Calculations on ZnGa3Al4 (space group Pmna) with r²SCAN yield an interband imaginary permittivity ε″ at 3 eV of 5.6 and an interband imaginary permittivity ε″ at 5 eV of 1.1. With r²SCAN, we obtain for Ba2Cu4SnGe3 (space group P-4m2) an interband imaginary permittivity ε″ at 3 eV of 11 and an interband imaginary permittivity ε″ at 5 eV of 6.7.